DFT results

Q: What does DFT-r2SCAN give for Sr2CuTeO6 (I4/m) (at 300 K)?
A: The intragrain lattice thermal conductivity along a for a grain size of 100 nm is 2.4 W/(m·K), the b-axis κph within one 100 nm crystallite is 2.4 W/(m·K) and the c-axis κph within one 100 nm crystallite is 1.9 W/(m·K).

Task: estimate the DFT-r2SCAN result for orthorhombic B4PtRh4Y2 (No. 69).
Answer: DOS at the Fermi level (SOC included) 0.35 per eV per atom and cohesion energy calculated with SO coupling 6.14 eV per atom

Task: estimate the DFT-r2SCAN result for orthorhombic GaHfW (No. 59).
Answer: hafnium 5d density of states at the Fermi energy per eV per hafnium atom 0.55, tungsten 5d density of states at the Fermi energy per eV per tungsten atom 0.42, gallium 4s density of states at the Fermi energy per eV per gallium atom 0.009 and gallium 4p density of states at the Fermi energy per eV per gallium atom 0.10

Task: estimate the DFT-PBEsol result for rhombohedral Al5As5B2P2 (No. 160) (under biaxial strain of +3% in the (0001) plane).
Answer: average volume per atom 20 Å3/atom

Task: estimate the PBEsol+DMFT result for C substituting for B in Fe7B3 (P63mc) (1 in 12).
Answer: largest screened d-shell local moment in the paramagnetic phase 0.894 μB and maximum instantaneous local moment of a d shell 1.950 μB

Task: estimate the DFT-r2SCAN result for orthorhombic AgIn2Mg2 (No. 38).
Answer: main component Vzz of the EFG tensor at Ag 6.06 ×10²¹ V/m² and EFG asymmetry parameter η at the Ag site 0.28

Q: What does DFT-r2SCAN give for tetragonal Ni2Pd5 (No. 139)?
A: The E_f is 0.0 eV per atom.

Task: estimate the DFT-r2SCAN result for tetragonal BeCaCdF4O4Se (No. 119).
Answer: E_f -2.4 eV per atom

Q: What does DFT-r2SCAN give for tetragonal AgHfTi2 (No. 123)?
A: The 450 nm reflectance is 53 %, the 550 nm reflectance is 60 %, the 633 nm reflectance is 64 % and the 650 nm reflectance is 65 %.

Q: What does r2SCAN shifted to the HSE06 gap give for monoclinic Ca2MgMoO6 (No. 14)?
A: The RI at 589 nm (8° from the c axis) is 2.25, the refractive index at 589 nm for light polarized along b is 2.28 and the principal refractive index at 589 nm (axis close to the bc-plane normal) is 2.28.

Task: estimate the r2SCAN and r2SCAN+rVV10 result for defect chalcopyrite CdGa2Se4 (I-4) (remark: signs depend on the cell's orientation).
Answer: EO coefficient r41 3.88 pm/V, EO coefficient r63 3.17 pm/V, EO coefficient r13 0.71 pm/V and EO coefficient r51 0.64 pm/V

Task: estimate the DFT-r2SCAN result for La2Co15Al2 (R-3m).
Answer: E_f -0.1 eV per atom

Q: What does DFT-r2SCAN give for orthorhombic OZnZr3 (No. 63)?
A: The maximum phonon energy is 53 meV.

Q: What does DFT-PBEsol give for rhombohedral Al3Mg2Rh (No. 166) (under 20 GPa)?
A: The calculated E_gap is 0.0 eV.

Q: What does DFT-r2SCAN give for ZrNi2Pt (Cmcm)?
A: The ρλ along the worst axis is 60.2 ×10⁻¹⁶ Ω m².

Task: estimate the r2SCAN+rVV10 with HSE06 band edges result for HgCdTe2(001) [P-4m2] [zincblende (100)] with a Ta2Se(001) [P4/nmm] overlayer (remark: this method failed a lab check: a barrier's change between two metals on one substrate).
Answer: Schottky barrier to the conduction band -0.450 eV and Schottky barrier to the valence band 0.883 eV

Q: What does r2SCAN+rVV10 give for monoclinic PtTe4V (No. 12)?
A: The platinum 5d density of states at the Fermi energy per eV per platinum atom is 0.093, the vanadium 3d density of states at the Fermi energy per eV per vanadium atom is 0.76, the tellurium 5s density of states at the Fermi energy per eV per tellurium atom is 0.005 and the tellurium 5p density of states at the Fermi energy per eV per tellurium atom is 0.34.

Task: estimate the r2SCAN+rVV10 result for CaHCl(001) [P4/nmm] covered by VTc(100) [Pm-3m] (remark: this method failed a lab check: work of separation).
Answer: work of separation 0.70 J/m2

Task: estimate the HSE06+SOC result for electrons in Zr3Ni2Pd2Sb4 (Pm).
Answer: absolute Seebeck coefficient S(T = 300 K) at doping level N = 1e+18 cm⁻³ -17 μV/K, absolute Seebeck coefficient S(T = 300 K) at doping level N = 1e+19 cm⁻³ -17 μV/K, absolute Seebeck coefficient S(T = 300 K) at doping level N = 1e+20 cm⁻³ -18 μV/K and absolute Seebeck coefficient S(T = 300 K) at doping level N = 1e+21 cm⁻³ -21 μV/K

Task: estimate the DFT-r2SCAN result for orthorhombic C4OZr5 (No. 71).
Answer: 450 nm reflectance 36 %, 550 nm reflectance 26 %, 633 nm reflectance 26 % and 650 nm reflectance 28 %

Q: What does DFT-r2SCAN give for orthorhombic AgCsF6In (No. 74)?
A: The c-axis hole effective mass is 4.8 m_e, the effective hole mass parallel to b is 7.0 m_e and the m*h,a is 13 m_e.

Q: What does r2SCAN and r2SCAN+rVV10 give for triclinic ScSe2 (No. 2)?
A: The maximum polar-mode LO frequency ωLO is 322 cm^-1.

Q: What does DFT-r2SCAN give for Bi7O5F11 (C2)?
A: The modulus of rigidity is 31.1 GPa, the elastic modulus is 80.6 GPa, the negative ratio of transverse to axial strain is 0.29, the calculated density is 8.49 g cm⁻³, the hydrostatic bulk modulus is 63.5 GPa and the elastic anisotropy (universal index) is 0.45.

Q: What does DFT-r2SCAN give for CaGeF (R-3m)?
A: The Ca-projected mean phonon frequency is 182 cm^-1, the Ge-projected mean phonon frequency is 171 cm^-1 and the F-projected mean phonon frequency is 238 cm^-1.